DFT results

crystal  symmetry  method  plasma energy [eV]  rms electron group velocity at EF [×10⁵ m/s]  interconnect figure of merit ρλ [×10⁻¹⁶ Ω m²]  lowest Drude plasma frequency [eV]  ωp,max [eV]  product of resistivity and electron mean free path along the most favourable axis [×10⁻¹⁶ Ω m²]
Au5Ca3Zn6  Pmmn  r²SCAN  4.64  6.53  16.1  3.40  5.65  11.0
PRhY2  Amm2  r²SCAN  1.15  2.72  113  0.66  1.37  75.2
B2Co2Pr  I4/mmm  r²SCAN  4.06  4.66  14.3  3.85  4.44  11.9
Sc4NiAu3  P4/mmm  r²SCAN  5.62  6.01  9.78  5.58  5.64  9.29
NiO6PtSn  P42nm  r²SCAN+U  0.53  0.90  170  0.19  0.64  121
FO7W3  Cmmm  r²SCAN+U  3.89  7.88  26.2  0.32  6.70  8.81
RuB2  Pmmn  r²SCAN  3.64  5.01  19.7  3.24  4.30  13.7
Al3N3Sc4Y2  C2/c  r²SCAN  1.43  2.63  67.7  0.92  1.63  52.8
Ba5Si2Te  I4/mcm  r²SCAN  1.34  2.05  61.3  1.29  1.43  50.3
Mn5FeRh6  Immm  r²SCAN  3.77  4.05  15.5  2.39  4.56  10.0
Ag5CaMg4  P4/mmm  r²SCAN  6.97  10.2  11.0  6.47  7.21  10.3
BaSc2P2  P-3m1  r²SCAN+rVV10  1.53  2.17  48.8  1.50  1.55  48.6
Ca3Cu2In4  C2/m  r²SCAN  3.75  5.77  21.7  2.93  4.24  16.6
monoclinic Nd4Ni3O10  P21/c  r²SCAN+U  2.00  3.95  55.6  0.14  2.58  35.2
Al13V  C2/m  r²SCAN  4.40  5.65  15.8  3.55  5.21  11.8
La3Ir4Ge4  Immm  r²SCAN  2.81  3.61  24.3  1.94  3.38  15.8
MnNi14Sb  P4/mmm  r²SCAN  4.01  2.45  11.0  3.97  4.09  10.8
BaGa4Pt3  P4/mmm  r²SCAN  5.20  6.85  13.1  3.45  5.88  10.3
Sc5ZrAs6  C2/m  r²SCAN  3.50  7.09  28.8  3.42  3.62  27.0
CuGa2LaPt  P4/nmm  r²SCAN  4.67  5.00  12.1  3.29  5.23  9.55
CaY3  P-6m2  r²SCAN  1.70  2.39  42.9  0.88  1.99  32.1
AgBa6Mg5  Cmmm  r²SCAN  3.30  4.58  21.8  3.09  3.49  19.4
CrGa2Pt9  P4/mmm  r²SCAN  3.63  2.71  12.1  3.07  3.88  10.6
Ag3Br2Cl6Zr  C2/m  r²SCAN+rVV10  1.27  1.62  52.0  0.99  1.65  32.8
Ag3AuZn2  C2/m  r²SCAN  7.22  10.9  10.7  6.35  8.08  8.84
GaMn2N  P63/mmc  r²SCAN  2.93  3.16  20.0  2.43  3.14  17.8
LaMg2Ni2  I4/mmm  r²SCAN  4.38  4.96  13.4  4.31  4.53  12.4
Ga4Ir3Pt  P4/mmm  r²SCAN  5.96  9.62  13.9  5.60  6.63  11.5
Au4PdSc5  P4/mmm  r²SCAN  5.40  5.99  10.5  4.87  5.64  9.52
Ba3Pd2  R-3c  r²SCAN  2.04  3.67  46.4  1.82  2.42  34.1
AgAu2Mg  I4/mmm  r²SCAN  8.74  13.8  9.01  8.41  8.90  8.86
HfMg2Sn  P4/mmm  r²SCAN  5.07  7.10  14.8  4.58  5.30  14.1